## ZrIrPtIn [I-4m2]
r²SCAN results
energy above hull: 59 meV/atom
cohesive energy: 6.03 eV/atom
states at Fermi level: 0.11 per eV per atom
unenhanced Sommerfeld coefficient: 1.00 mJ/(mol K²)
density: 14.21 g/cm³
formation energy with spin-orbit coupling: -0.783 eV/atom

## rhombohedral ZnNiTi(PO4)3 [R3c]
r2SCAN+U results
energy above hull: 75 meV/atom
states at Fermi level: 0.09 per eV per atom
unenhanced Sommerfeld coefficient: 3.6 mJ/(mol K²)
density: 3.55 g/cm³